Simulation summary

ZnSiN2 (space group P3m1) was studied in MACE-MPA-0 (machine-learned potential), where its volume of the conventional unit cell (Z = 1) equals 43.43 Å³ and its volume per atom equals 10.86 Å³. Within rev-vdW-DF2, H₄ZnO₂F₂ (space group C2/m, no. 12) is found to have a cell volume of 151.1 Å³, a number of atoms in the cell of 18 and a volume per atom of 8.395 Å³. Within r²SCAN, AgCaAs (space group P6̄2m, no. 189) is found to have a volume of the unit cell (Z = 3) of 192.4 Å³. W₂SSe₃ (space group Pmn2₁, no. 31) was studied in MACE-MPA-0+D3(BJ) (machine-learned potential), where its unit cell volume equals 241.4 Å³ and its number of formula units Z equals 2. Within r²SCAN, Cu₉CaSi₂ (space group I4₁/amd, no. 141) is found to have a cell volume V of 636.5 Å³, a number of formula units Z of 4 and a volume per atom of 13.26 Å³. Within r²SCAN, Ni₁₁YSi (space group C2/m, no. 12) is found to have a volume of the conventional unit cell of 307.1 Å³ and a number of atoms in the cell of 26. Rh₆Mg₅Si (space group Cmmm, no. 65) was studied in r²SCAN, where its cell volume V (Z = 2) equals 341.0 Å³. PdTa₃ (space group Pm3̄n, no. 223) was studied in rev-vdW-DF2, where its unit cell volume equals 137.7 Å³ and its number of atoms in the cell equals 8.